Computed values

Calculations on AcAgS2 (P-421m) with r2SCAN+rVV10 yield a nearest neighbours (Ag–S) of 2.65 Å and a nearest neighbours (Ac–S) of 2.94 Å.
With r2SCAN meta-GGA, we obtain for Pr7Co6Al7 (P4/mbm) a nearest neighbours (Co–Co) of 2.34 Å, a nearest neighbours (Co–Al) of 2.52 Å, a nearest neighbours (Pr–Co) of 2.66 Å and a nearest neighbours (Pr–Al) of 3.05 Å.
Calculations on MnSnWO₆ (P-31c, #163) with r2SCAN+U yield a nearest neighbours (W–O) of 1.93 Å, a nearest neighbours (Sn–O) of 2.06 Å and a nearest neighbours (Mn–O) of 2.24 Å.
With r2SCAN meta-GGA, we obtain for LiEu₃O₄ (Pnma, #62) a nearest neighbours (Li–O) of 1.85 Å and a nearest neighbours (Eu–O) of 2.35 Å.